compound & space group & method & result \\
\hline
TmKS$_2$ & R$\bar{3}$m & r2SCAN+rVV10 & cell volume V (hexagonal axes) 295.2 Å³; number of formula units Z 3 \\
AuLi & P2/m & PET-MAD-S 1.6 (machine-learned potential) & cell volume V 94.08 Å³; number of formula units Z 3 \\
InAl$_2$Ru$_{12}$ & I4/m & r²SCAN & cell volume V 422.9 Å³; number of atoms in the cell 30 \\
HfVO4 & Pc & PET-OMat-S (machine-learned potential) & cell volume V (12 atoms) 130.9 Å³ \\